First-principles data

rhombohedral Al2 Bi1 O6 Ti1 [#146] | PET-OMat-S (machine-learned potential) | cell volume (hexagonal axes, Z = 3) 318.5 Å³ | volume per atom 10.62 Å³
monoclinic Ca1 Li2 S6 Y3 [#12] | DFT-HSE06 | cell volume (24 atoms) 500.8 Å³
tetragonal K1 P2 Rh2 [#139] | r²SCAN+rVV10 | cell volume (Z = 2) 195.7 Å³ | volume per atom 19.57 Å³
Ba3Ag2O4Br2 [I4/mmm] | r²SCAN+rVV10 | cell volume 445.5 Å³ | number of formula units Z 2
trigonal ordered In0.5Ga0.25Al0.25N [#156] | DFT-r2SCAN | cell volume (8 atoms) 105.8 Å³
tetragonal Sb1 Se1 Th1 [#129] | r²SCAN+SOC | cell volume 161.6 Å³ | number of atoms in the cell 6
rhombohedral As3 S1 Sc8 Se4 [#166] | DFT-r2SCAN | cell volume (hexagonal axes, 48 atoms) 967.2 Å³
orthorhombic Co10 Ir5 Rh1 [#21] | DFT-PBEsol | cell volume (32 atoms) 374.7 Å³
Ni7Ge3 [C2/m] | DFT-r2SCAN | cell volume (20 atoms) 226.6 Å³
orthorhombic Ag1 Mg1 Se4 Zn2 [#40] | DFT-PBEsol | cell volume 766.5 Å³ | number of formula units Z 4 | volume per atom 23.95 Å³
tetragonal As4 Ca2 Ir1 Pd3 [#115] | DFT-r2SCAN | cell volume 188.0 Å³ | number of atoms in the cell 10
monoclinic ordered AgGeSbSe2.5S0.5 [#7] | DFT-r2SCAN | cell volume (24 atoms) 609.8 Å³
tetragonal Lu1 Nb1 Pd2 Sn2 [#122] | DFT-r2SCAN | cell volume (24 atoms) 510.2 Å³ | volume per atom 21.26 Å³
LaFeO3 perovskite [#62] | DFT-HSE06 | cell volume 242.4 Å³ | number of atoms in the cell 20
monoclinic ordered Mg0.5Cd0.25Hg0.25Se [#6] | DFT-r2SCAN | cell volume 230.7 Å³ | number of atoms in the cell 8
nitratine (NaNO3) | MACE-MPA-0 (machine-learned potential) | cell volume (hexagonal axes, Z = 6) 398.6 Å³ | volume per atom 13.29 Å³
rhombohedral Fe1 Mn3 Ni3 [#160] | PET-OMat-S (machine-learned potential) | cell volume (hexagonal axes, 21 atoms) 225.3 Å³
orthorhombic Br1 In1 O1 [#70] | r²SCAN+D3(BJ)-ATM | cell volume (48 atoms) 856.3 Å³
monoclinic Pt1 S8 Sn2 Ta1 [#10] | r²SCAN+rVV10 | cell volume 257.8 Å³ | number of formula units Z 1 | volume per atom 21.48 Å³
HfIr3 [Pm-3m] | DFT-r2SCAN | cell volume 61.26 Å³ | number of atoms in the cell 4 | volume per atom 15.31 Å³
hexagonal Ga4 S1 Se3 [#186] | r²SCAN+rVV10 | cell volume 380.8 Å³ | number of formula units Z 2 | volume per atom 23.80 Å³
cubic As1 Ga1 H2 [#198] | DFT-r2SCAN | cell volume 264.5 Å³ | number of formula units Z 4 | volume per atom 16.53 Å³
monoclinic Cd1 Ge2 O4 Zn1 [#8] | rev-vdW-DF2 | cell volume 204.5 Å³ | number of formula units Z 2
cubic Ga1 Mn1 [#221] | DFT-PBE (remark: not the ground state) | cell volume (Z = 1) 28.44 Å³ | volume per atom 14.22 Å³
perovskite SrPdH3 | DFT-r2SCAN | cell volume (Z = 1) 55.90 Å³
trigonal Ag2 Li1 Se2 Tl1 [#164] | GAM | cell volume 159.3 Å³ | number of atoms in the cell 6
GaAl2N3 [P3m1] | PET-MAD-S 1.6 (machine-learned potential) | cell volume 128.9 Å³ | number of atoms in the cell 12
orthorhombic Ag1 Cr1 Ge2 [#57] | DFT-r2SCAN | cell volume (16 atoms) 283.7 Å³
tetragonal In2 La3 Zn1 [#123] | optB88-vdW | cell volume (Z = 1) 175.2 Å³
tetragonal Ba1 Se4 Sn1 Tl2 [#114] | r²SCAN+rVV10 | cell volume 484.8 Å³ | number of formula units Z 2
orthorhombic Li1 Mg1 O4 V1 [#63] | DFT-PBEsol | cell volume 299.9 Å³ | number of atoms in the cell 28
NbRh2 [Fd-3m] | DFT-PBEsol | cell volume 364.4 Å³ | number of atoms in the cell 24